Simulation summary

With r²SCAN shifted to the HSE06 gap, we obtain for Mg4SnGe (space group R-3m) a calculated energy difference ΔE (absorption onset minus band gap) of 1.00 eV, an E_onset (direct absorption, α = 10/μm) of 2.24 eV, an α_dir(589 nm) of 7.3 per μm and an ideal solar cell efficiency for a 0.5 μm thick absorber with direct absorption only of 1.8 %.
Calculations on Ag2PbSiS4 (space group No. 23) with r²SCAN shifted to the HSE06 gap+SOC yield a calculated energy difference ΔE (absorption onset minus band gap) of 0.22 eV, an E_onset (direct absorption, α = 10/μm) of 2.58 eV, an α_dir(589 nm) of 3.9 per μm and an ideal solar cell efficiency for a 0.5 μm thick absorber with direct absorption only of 13.8 %.
With r²SCAN shifted to the HSE06 gap, we obtain for CuMgF6 (space group P312) a calculated energy difference ΔE (absorption onset minus band gap) of 0.12 eV, an E_onset (direct absorption, α = 10/μm) of 1.99 eV, an α_dir(589 nm) of 25 per μm and an ideal solar cell efficiency for a 0.5 μm thick absorber with direct absorption only of 22.5 %.
Calculations on lithium tantalum iridium antimonide (LiTa3Ir4Sb4) (space group No. 121) with r²SCAN shifted to the HSE06 gap yield a calculated energy difference ΔE (absorption onset minus band gap) of 0.75 eV, an E_onset (direct absorption, α = 10/μm) of 2.55 eV, an α_dir(589 nm) of 3.3 per μm and an ideal solar cell efficiency for a 0.5 μm thick absorber with direct absorption only of 12.3 %.